Calculated properties

1. Rb2(OH)Br (P2_1/m): r2SCAN+rVV10 theoretical density 3.49 g cm⁻³, formation energy ΔEcp relative to the most competing phases 9 meV/atom, cohesive energy 3.32 eV atom⁻¹
2. Na2Ca3Sb4 (P2_1/c): r2SCAN+rVV10 theoretical density 4.00 g cm⁻³, formation energy ΔEcp relative to the most competing phases 23 meV/atom, cohesive energy 3.12 eV atom⁻¹
3. SrCaFe4As4 (Cmmm): PBEsol theoretical density 6.563 g cm⁻³, average nearest-neighbor distance 2.461 Å, length of lattice vector a 5.591 Å, unit-cell edge length b 10.53 Å, length of lattice vector c 5.593 Å, average bond length from Sr to its 16 closest atoms 3.231 Å
4. Na2MgF4 (I4/mmm): r2SCAN theoretical density 2.78 g cm⁻³, formation energy ΔEcp relative to the most competing phases 58 meV/atom
5. Pa2PbC (P6_3/mmc): r2SCAN theoretical density 13.12 g cm⁻³, cohesive energy 6.19 eV atom⁻¹, D(EF) 0.55 per eV per atom
6. NpRh2Sn (Fm-3m), spin-paired calculation: r2SCAN theoretical density 12.93 g cm⁻³, cohesive energy 4.87 eV atom⁻¹, D(EF) 1.63 per eV per atom
7. Zr2V4N3 (P-42_1m): PBE theoretical density 6.48 g cm⁻³, formation energy ΔEcp relative to the most competing phases 33 meV/atom, cohesive energy 6.62 eV atom⁻¹, D(EF) 0.62 per eV per atom
8. K4MgGa5 (Imm2): r2SCAN theoretical density 3.03 g cm⁻³, formation energy ΔEcp relative to the most competing phases 34 meV/atom, cohesive energy 2.10 eV atom⁻¹, D(EF) 0.34 per eV per atom